DFT results

Crystal  Space group  Case  Method  Electronic specific heat coefficient C$_{el}$/T [mJ/(mol K²)]
Co$_{2}$ZnSn  #225  +0.8% biaxial strain in the (110) plane  PBEsol+DMFT  14.796
Mg4RhNi  P4/mmm  -  PBEsol+DMFT  5.772
Co$_{6}$Ga$_{5}$Ge  #65  (010) facet, 12.1 Å film  PBEsol+DMFT  23.88
rammelsbergite (NiAs2)  Pnnm  -  PBEsol+DMFT  3.426
Ti$_{2}$MoNbC$_{4}$  #99  -  PBEsol+DMFT  7.856
HfCo2Ag  P4/mmm  -  PBEsol+DMFT  32.388
NbW  #65  -  PBEsol+DMFT  2.890
Ni$_{4}$Ag$_{5}$  #139  -  PBEsol+DMFT  58.284
FeB-type TiSi  Pnma  +1.6% biaxial strain in the (100) plane  PBEsol+DMFT  1.306
La2NiZn  Amm2  at 3 GPa  PBEsol+DMFT  9.964
Co2PdNi2  I4/mmm  -  PBEsol+DMFT  144.00
TaVTi$_{4}$Ga$_{2}$  #139  +2% biaxial strain in the (001) plane, other dimensions held  PBEsol+DMFT  74.896